triclinic Li₄Ni₂(HPO₄)₃(PO₄) (P1)
functional: r²SCAN+U
average Bader charge of Li: 0.91 e
average Bader charge of Ni: 1.52 e
average Bader charge of H: 0.65 e
average Bader charge of P: 3.88 e
average Bader charge of O: -1.51 e

K4MgCdSn2 (P-6m2)
functional: r2SCAN meta-GGA
volume: 36.2 Å^3/atom

monoclinic Sn₂PO₄ (C2)
functional: r²SCAN+rVV10
DOS at the Fermi level (SOC included): 0.07 per eV per atom

tetragonal Ti₂CrNiRh₂Al₂ (P4̄m2)
functional: r2SCAN meta-GGA
ω_p: 2.74 eV
RMS Fermi velocity: 2.78 ×10⁵ m/s
ρλ: 19.7 ×10⁻¹⁶ Ω m²
lowest plasma frequency ω_p: 2.67 eV
maximum plasma energy ħω_p: 2.88 eV
resistivity scaling figure of merit ρλ for the best axis: 18.8 ×10⁻¹⁶ Ω m²